| formula | symmetry | functional | S_vib at 50 K [J/(mol K)] | S_vib at 100 K [J/(mol K)] | S_vib at 200 K [J/(mol K)] | S_vib at 298 K [J/(mol K)] | S_vib at 600 K [J/(mol K)] | S_vib at 1000 K [J/(mol K)] | experimental value |
|---|---|---|---|---|---|---|---|---|---|
| Ba1 Ge1 Mg3 N4 | Cm, No. 8 | r²SCAN | 9.9 | 39.6 | 107.1 | 168.3 | 303.3 | 413.1 | - |
| FeCl3 | P312 | r2SCAN+U+rVV10 | 13.6 | 41.6 | 91.6 | 127.2 | 194.0 | 244.4 | FeCl3 (hexagonal, R-3): standard entropy 142.3 J/(mol K) (298 K) |
| Al1 Co4 Cu1 Se8 | F-43m, No. 216 | r²SCAN | 27 | 112 | 280 | 402 | 634 | 811 | - |
| N2 Nd4 Te3 | Pnma, No. 62 | r2SCAN+rVV10 | 52.2 | 135.0 | 251.1 | 329.4 | 477.9 | 590.4 | - |
| Al1 Bi1 Ga1 Se4 | P4/nnc, No. 126 | r2SCAN+rVV10 | 40.6 | 103.6 | 196.7 | 260.4 | 378.0 | 466.2 | - |
| ScAuSi | P-6m2 | r²SCAN | 9.6 | 30.9 | 67.8 | 94.2 | 144.0 | 181.8 | - |
| K3 Lu1 Sb2 | Ibam, No. 72 | r2SCAN+rVV10 | 58.2 | 133.2 | 228.0 | 285.6 | 389.4 | 465.6 | - |
| ordered MgSe0.5S0.5 | P-4m2, No. 115 | r²SCAN | 5.6 | 17.6 | 40.2 | 57.2 | 90.0 | 115.0 | - |
| Br5 La2 | P21/m, No. 11 | r2SCAN+rVV10 | 51.1 | 131.6 | 239.4 | 306.6 | 427.0 | 515.9 | - |
| Te1 Zr1 | P-6m2, No. 187 | r²SCAN | 6.0 | 23.0 | 50.8 | 69.4 | 103.4 | 128.6 | - |
| Ag2 Hg1 S3 Se1 Si1 | Cm, No. 8 | r²SCAN | 73.6 | 142.4 | 243.2 | 312.8 | 444.8 | 545.6 | - |
| Co1 I12 Tb7 | R-3, No. 148 | r2SCAN+rVV10 | 206 | 456 | 770 | 964 | 1308 | 1562 | - |